DFT results

[r2SCAN meta-GGA] Y₃Ni₃Al₈ (C2/m, #12): reflectivity (450 nm) = 52 %, reflectivity (550 nm) = 52 %, reflectivity (633 nm) = 55 %, reflectivity (650 nm) = 55 %
[HSE06 hybrid DFT] hexagonal lanthanum(III) oxide, H-vacancy pair (Hᵢ–V_O) (remark: the atom fills the vacancy): association energy (V_O²⁺ + Hᵢ⁻ -> (V_O–Hᵢ)⁺, energy cost of separating the pair) = 1.69 eV
[r2SCAN meta-GGA] In₃Ga₂Bi₂ (C2/m, #12) (remark: doubtful: it relaxed to a cell whose proportions differ from the given one's by over 8%): atomic volume = 28.3 A^3/atom
[r2SCAN meta-GGA] Ti₃MoAl₂ (P3̄m1, #164): bulk resistivity times mean free path, ρ0λ = 43.2 10⁻¹⁶ Ω m², ρλ figure of merit along the optimum axis = 42.7 10⁻¹⁶ Ω m², ρλ along the worst axis = 44.3 10⁻¹⁶ Ω m², degree of current spin polarization (negative when minority-spin dominated) = 0.00 %